Calculations on Ca2ThNpN4 (space group P2/m, monoclinic) with HSE06 hybrid DFT yield a calculated band gap of 1.17 eV. With r2SCAN meta-GGA, we obtain for YSc3Rh2 (space group Pmc21, orthorhombic) an electrons per atom (filled shells, Y 4d) of 2.1, a band centre from the Fermi level (filled shells, Y 4d) of -2.02 eV, an electrons per atom (filled shells, Sc 3d) of 1.8, a band centre from the Fermi level (filled shells, Sc 3d) of -1.90 eV, an electrons per atom (filled shells, Rh 4d) of 8.5 and a band centre from the Fermi level (filled shells, Rh 4d) of -2.77 eV.